Simulation summary

Compound; Symmetry; Functional; Result
CrK2RbF7; #127; PBE+U; "cell volume V 377.1 Å³; number of formula units Z 2"
FeAg2O4; #62; r2SCAN; cell volume V (Z = 4) 369.9 Å³
Rb2CsKAg4Se4; C2/m; LDA; "cell volume V 661.7 Å³; number of formula units Z 2; volume per atom 27.57 Å³"
In11Mg; #123; r2SCAN; "cell volume V 307.8 Å³; number of formula units Z 1; volume per atom 25.65 Å³"